r²SCAN+rVV10 run on rhombohedral Pb2SeBr2 (R-3m, #166) finished: monolayer electron affinity χ = 4.66 eV, monolayer thickness between outermost atomic centers = 6.97 Å, strain ε of the layer when freed from the bulk = -0.2 %, repeat distance per layer in the bulk = 9.87 Å, shortest interlayer contact = 3.86 Å
r²SCAN+rVV10 run on triclinic PdTeBrCl (P-1, #2) finished: monolayer electron affinity χ = 5.51 eV, monolayer thickness between outermost atomic centers = 6.49 Å, repeat distance per layer in the bulk = 7.47 Å, shortest interlayer contact = 3.46 Å
r²SCAN+rVV10 run on tetragonal TlCuSe (P4/nmm, #129) finished: monolayer electron affinity χ = 2.41 eV, monolayer thickness between outermost atomic centers = 5.96 Å, strain ε of the layer when freed from the bulk = -1.5 %, repeat distance per layer in the bulk = 8.34 Å, shortest interlayer contact = 3.81 Å
r²SCAN+rVV10 run on rhombohedral Sb2Te3 (R-3m, #166) finished: monolayer electron affinity χ = 4.17 eV, monolayer thickness between outermost atomic centers = 7.38 Å, strain ε of the layer when freed from the bulk = -0.6 %, repeat distance per layer in the bulk = 10.33 Å, shortest interlayer contact = 3.88 Å